Calculated properties

The W self-interstitial in monoclinic WYN3 (C2/c) was studied in r2SCAN with HSE06 band edges (remark: further charges may be stable), where its 0–0 transition energy for hole capture starting from charge state +2 equals 1.81 eV, its Franck-Condon shift dFC for capture of a hole by a center of charge +2 equals 0.88 eV, its average vibrational quantum for hole capture by a center of charge +2 equals 39 meV, its free-to-bound emission peak (radiative hole capture, initial q = +2) equals 0.93 eV and its emission FWHM at 300 K for hole capture in charge state +2 equals 0.55 eV.
monoclinic Y2O3 (C2/m) was studied in r2SCAN, where its theoretical density equals 5.45 g cm⁻³, its energy relative to competing phases equals 34 meV per atom and its crystal binding energy relative to isolated atoms equals 7.19 eV per atom. Measurements on it find a density of 5.41 g/cm³ (monoclinic, theoretical (X-ray) density). Measurements on Y2O3 (Ia-3) find a cohesive energy of 7.257 eV per atom (heats of formation).
monoclinic La6PTe5 (C2/m) was studied in r2SCAN+rVV10, where its phosphorus electric field gradient (Vzz) equals 0.28 ×10²¹ V/m² and its phosphorus electric field gradient (EFG) asymmetry parameter equals 0.00.
Within r2SCAN with hybrid band edges, an amorphous Al0.9Ca0.1O1.45/gallium nitride gate stack (remark: a learned potential made the glass; this method failed a lab check: barrier for electrons) is found to have a conduction band discontinuity (barrier for electrons) of 2.23 eV.
Within HISS, AuZn4 (I4/mmm) is found to have a calculated band-gap energy of 0.00 eV.
rhombohedral Rh3Y2Ge (R-3m) was studied in r2SCAN, where its electron occupation of the 4p subshell per germanium atom equals 2.9 and its centroid of the occupied Ge 4p PDOS (EF = 0) equals -3.81 eV.
Within r2SCAN, tetragonal Au5MgCa (I-4m2) is found to have an elastic stiffness C11 of 136 GPa, an elastic stiffness C12 of 95.8 GPa, an elastic stiffness C13 of 70.4 GPa, an elastic stiffness C33 of 175 GPa, an elastic stiffness C44 of 17.4 GPa and an elastic stiffness C66 of 28.1 GPa.
PbO2 (Pnma) (-0.75% biaxial strain in the (010) plane) was studied in HSE06 (remark: doubtful), where its calculated band-gap energy equals 0.42 eV. In the lab, unstrained PbO2 (β, P42/mnm) shows an optical gap of 1.7 eV.
Cs3LaIn2S6 (Cm) was studied in PBEsol, where its formation energy per atom equals -1.21 eV per atom.
a (111)-oriented tetragonal SnHfRh2 surface (I4/mmm) was studied in r2SCAN, where its surface energy γ equals 1.72 J/m2.
Within r2SCAN, monoclinic VGa2KO6 (C2/c) is found to have a V/N of 14.4 Å³ per atom.
cubic GaIn3O6 (Ia-3) was studied in r2SCAN, where its electronic part of the relative permittivity (εel) equals 4.28, its lattice contribution to the static dielectric constant equals 6.92, its refractive index equals 2.07, its optical anisotropy Δn equals 0.000, its R (below Eg) equals 0.121 and its electronic polarisability equals 15.3 Å³ per formula unit.
Within r2SCAN, orthorhombic Al5As2PSe3 (Pmm2) (calculated at 600 K) is found to have a median group velocity vg of the heat carriers in the direction of maximum thermal conductivity of 2.0 km s⁻¹ and a median τph (heat carriers, highest-κ direction) of 11 ps.
orthorhombic Ga2AuAgCa (Imm2) was studied in r2SCAN, where its ⟨V_Bader⟩(Ca) equals 14.6 Å^3, its ⟨V_Bader⟩(Ag) equals 21.5 Å^3, its ⟨V_Bader⟩(Au) equals 28.1 Å^3 and its ⟨V_Bader⟩(Ga) equals 19.2 Å^3.
Within r2SCAN+rVV10, MgH4S2I2 (Cmm2) (remark: without LO-TO splitting) is found to have a highest Γ-point phonon frequency of 2569 cm⁻¹.
Within r2SCAN, hexagonal Al2AuCuO4 (P-6m2) is found to have a formation energy per atom of -2.18 eV per atom.
trigonal AlCo2Ge2 (P-3m1) ((0001) biaxial strain, ε = -2%) was studied in HSE06, where its lowest ω_opt(Γ) (< 0 if imaginary) equals 167.0 cm⁻¹.
cubic silver tetracyanoborate (P-43m) ((001) biaxial strain, ε = +0.8%) was studied in HSE12, where its calculated band-gap energy equals 6.55 eV.
Within r2SCAN, rhombohedral Zn6IrRhSr2 (R-3m) is found to have an average interband ε₂ between 800 and 2500 nm of 20.
A Br-for-Te substitution in orthorhombic Cs2Te3 (Cmc21) (8b site (0.25, 0.33, 0.85)) was studied in r2SCAN+rVV10 with HSE06 band edges, where its number of unpaired electrons in the +1 charge state equals 0.00, its number of unpaired electrons in the 0 charge state equals 1 and its number of unpaired electrons in the -1 charge state equals 0.00.
Within r2SCAN, hexagonal RhLa2Ge3 (P6/mmm) is found to have an elastic stiffness C11 of 188 GPa, an elastic stiffness C12 of 70.7 GPa, an elastic stiffness C13 of 43.9 GPa, an elastic stiffness C33 of 127 GPa and an elastic stiffness C44 of 44.8 GPa.
rhombohedral Nb2Ba4TeO12 (R3m) was studied in r2SCAN, where its powder SHG coefficient equals 2.76 pm/V, its maximum SHG coefficient d for parallel pump and harmonic polarizations equals 3.58 pm/V and its nonlinear optical Miller delta δM equals 0.075 pm/V.
Within r2SCAN+U, monoclinic WCrLaCaO6 (Pc) is found to have a magnetic moment at the Cr site of 2.33 μ_B and a magnetic moment at the W site of -0.86 μ_B.
Within r2SCAN, DyOF (R-3m) is found to have an oxygen electric field gradient (Vzz) of -0.51 ×10²¹ V/m², an oxygen electric field gradient (EFG) asymmetry parameter of 0.00, an absolute value of eQV_zz/h at the oxygen nucleus of 0.316 MHz, a highest-frequency O NQR line of 0.095 MHz, a fluorine electric field gradient (Vzz) of 1.03 ×10²¹ V/m² and a fluorine electric field gradient (EFG) asymmetry parameter of 0.00.